orthorhombic TiSn3O8 [Immm, #71], Cl_O, lattice site 8m, reduced coordinates (0.24, 0, 0.19) by HSE06 (remark: further charges may be stable) -> transition level above valence band (+1/0) 3.18 eV, transition level below conduction band (+1/0) 0.60 eV